Computed values

Bi2Ag3SbS6 (P-3m1); SevenNet-l3i5 (machine-learned potential); unit cell volume (Z = 1): 267.4 Å³; volume per atom: 22.28 Å³
ZnPbSn2Te4 (P2/m); DFT-PBEsol; unit cell volume: 236.1 Å³; number of atoms in the cell: 8
W5Re2O22 (Cmc21); r2SCAN+U+rVV10; unit cell volume: 1568 Å³; number of atoms in the cell: 116
VMn2Ge (Fm-3m); DFT-r2SCAN; unit cell volume: 222.2 Å³; number of formula units Z: 4
AuBa2SbS4 (Pmmm); DFT-PBEsol; unit cell volume (8 atoms): 222.3 Å³
IrLiF6 (R-3m); DFT-r2SCAN; unit cell volume (hexagonal axes): 305.7 Å³; number of atoms in the cell: 24
TiSiN2O (Cc); DFT-PBEsol; unit cell volume: 282.3 Å³; number of atoms in the cell: 20
PdCeKSe3 (P21/m); r2SCAN+rVV10; unit cell volume (Z = 2): 334.9 Å³; volume per atom: 27.91 Å³
YSc2Sb3 (I4/mmm); vdW-DF-cx; unit cell volume (12 atoms): 315.5 Å³; volume per atom: 26.30 Å³
C14H15NO4 (C2/c); r2SCAN+rVV10; unit cell volume (Z = 4): 1210 Å³; volume per atom: 8.900 Å³
In4CdMgO8 (F-43m); MACE-MPA-0 (machine-learned potential); unit cell volume: 775.2 Å³; number of formula units Z: 4
ZnNiY2 (P4/mmm); DFT-PBEsol; unit cell volume (4 atoms): 80.49 Å³
Au2BaO2 (I41/amd); MACE-MPA-0 (machine-learned potential); unit cell volume (Z = 4): 386.4 Å³; volume per atom: 19.32 Å³
CuAu-ordered GaInSb2; DFT (LDA); unit cell volume: 121.6 Å³; number of formula units Z: 1
Ra2NaO6I (Fm-3m); PET-MAD-S 1.6 (machine-learned potential); unit cell volume: 613.4 Å³; number of formula units Z: 4; volume per atom: 15.33 Å³
PdPt4MgSb (P4/mmm); DFT-r2SCAN; unit cell volume (Z = 1): 118.3 Å³; volume per atom: 16.90 Å³
HgNaCsF6 (P312); DFT-r2SCAN; unit cell volume: 190.0 Å³; number of formula units Z: 1
AlInN2 (P3m1); CHGNet 0.3.0+D3(BJ) (machine-learned potential); unit cell volume: 51.98 Å³; number of formula units Z: 1
HgAg2Yb3Ge3 (Amm2); DFT (LDA); unit cell volume: 350.7 Å³; number of formula units Z: 2
InSc7O12 (Pm); vdW-DF2; unit cell volume: 228.6 Å³; number of atoms in the cell: 20
Na2PbO2 (P212121); DFT-PBEsol; unit cell volume: 333.7 Å³; number of formula units Z: 4
ZrTiIr (I4mm); DFT-r2SCAN; unit cell volume (6 atoms): 103.8 Å³; volume per atom: 17.30 Å³
Ca10Ge16B6O51 (Pba2); DFT (LDA); unit cell volume (166 atoms): 1816 Å³; volume per atom: 10.94 Å³
ordered GeS0.25Se0.5Te0.25 (P4mm); DFT-r2SCAN; unit cell volume: 187.0 Å³; number of atoms in the cell: 8; volume per atom: 23.37 Å³